Simulation summary

1. hexagonal Mo<sub>3</sub>S<sub>4</sub> (P6<sub>3</sub>/m): r2SCAN meta-GGA cell volume 257.3 Å³, number of atoms in the cell 14
2. triclinic InGaTeS<sub>5</sub> (P1): GGA-PBEsol (remark: doubtful: it relaxed to a cell whose proportions differ from the given one's by over 8%) unit cell volume 209.4 Å³, number of atoms in the cell 8
3. orthorhombic CaMgAsI (Pmm2): GGA-PBEsol unit cell volume (Z = 1) 143.0 Å³
4. triclinic SbTeSe (P-1): optB86b-vdW cell volume V 179.5 Å³, number of formula units Z 2, volume per atom 29.92 Å³
5. K3La3PaS8 (R-3m): r2SCAN+rVV10 unit cell volume (hexagonal axes) 1360 Å³, number of formula units Z 3
6. cubic Mg<sub>2</sub>OsH<sub>6</sub> (Fm-3m): r2SCAN meta-GGA volume of the conventional unit cell 293.4 Å³, number of atoms in the cell 36
7. rhombohedral PbGeTeS (R3m): GGA-PBE cell volume (hexagonal axes) 337.7 Å³, number of atoms in the cell 12, volume per atom 28.14 Å³
8. β-tin elemental silicon (I4<sub>1</sub>/amd): SCAN cell volume V (4 atoms) 60.18 Å³
9. Th3UO8 (R-3m): r2SCAN meta-GGA volume of the conventional unit cell (hexagonal axes) 518.0 Å³, number of atoms in the cell 36
10. Al3NSb2 (P3m1): GGA-PBE unit cell volume 137.4 Å³, number of atoms in the cell 6
11. trigonal LaNiIO<sub>6</sub> (P312): r2SCAN meta-GGA cell volume 120.9 Å³, number of atoms in the cell 9, volume per atom 13.43 Å³
12. cubic CuAg<sub>3</sub>Br<sub>4</sub> (P-43m): vdW-DF-cx conventional cell volume (Z = 1) 224.5 Å³
13. cubic Mn<sub>4</sub>Ni<sub>5</sub>As<sub>4</sub> (P-43m): r2SCAN meta-GGA unit cell volume (Z = 1) 182.1 Å³
14. FeNbO3 (R-3): GGA-PBEsol volume of the unit cell (hexagonal axes) 323.2 Å³, number of atoms in the cell 30
15. KAg2GeTe4 (I-42m): r2SCAN meta-GGA cell volume (16 atoms) 511.7 Å³
16. monoclinic K<sub>2</sub>YInO<sub>4</sub> (P2/m): r2SCAN meta-GGA volume of the unit cell 122.1 Å³, number of atoms in the cell 8
17. cubic BaCuAlH<sub>6</sub> (F-43m): PET-OMat-S (machine-learned potential) volume of the unit cell (Z = 4) 429.4 Å³
18. orthorhombic Lu<sub>3</sub>Sc<sub>3</sub>Al<sub>2</sub>N (Fmm2): PET-MAD-S 1.6 (machine-learned potential) cell volume (Z = 4) 746.1 Å³, volume per atom 20.72 Å³
19. KSn2Se4 (Cm): r2SCAN+rVV10 unit cell volume 903.8 Å³, number of atoms in the cell 28
20. orthorhombic KTlInBr<sub>3</sub> (Imm2): r2SCAN meta-GGA volume of the unit cell 439.9 Å³, number of atoms in the cell 12, volume per atom 36.66 Å³
21. monoclinic Rb<sub>2</sub>YbP<sub>2</sub>O<sub>7</sub> (C2/c): r2SCAN meta-GGA conventional cell volume (48 atoms) 737.8 Å³
22. monoclinic ZrMoSe<sub>4</sub> (C2/m): r2SCAN+rVV10 unit cell volume (12 atoms) 283.8 Å³
23. rhombohedral MgS (magnesium monosulfide) (R3m): DFT-LDA conventional cell volume (hexagonal axes) 403.7 Å³, number of atoms in the cell 18
24. Sr2STe (R-3m): MACE-MPA-0 (machine-learned potential) volume of the conventional unit cell (hexagonal axes, 12 atoms) 391.2 Å³